Simulation summary

crystal  symmetry  method  remark  result
rhombohedral Zn2Ta3NbN8  No. 166  MACE-MPA-0 (machine-learned potential)  -  volume of the unit cell (hexagonal axes, 42 atoms) 505.5 Å³
orthorhombic Ti2NbAl2  No. 65  DFT-r2SCAN  -  unit cell volume 331.0 Å³; number of formula units Z 4; volume per atom 16.55 Å³
SrTiO3  P4mm  MACE-MPA-0 (machine-learned potential)  -  unit cell volume 61.73 Å³; number of atoms in the cell 5; volume per atom 12.35 Å³
cubic Tl2GaSn(AsO4)3  No. 198  DFT-r2SCAN  -  cell volume (Z = 4) 1078 Å³; volume per atom 14.19 Å³
trigonal Mo4Ir3Ni3  No. 156  MACE-MPA-0 (machine-learned potential)  -  unit cell volume 140.7 Å³; number of formula units Z 1
KIrTe2  P-3m1  r2SCANh  -  cell volume 112.2 Å³; number of formula units Z 1; volume per atom 28.04 Å³
tetragonal KCuF2  No. 122  PBEsol+D3(BJ)  doubtful: it relaxed to a cell whose proportions differ from the given one's by over 8%  volume of the conventional unit cell (16 atoms) 230.9 Å³
hexagonal Sc3Ti2Si3  No. 193  DFT-r2SCAN  -  cell volume V (16 atoms) 283.7 Å³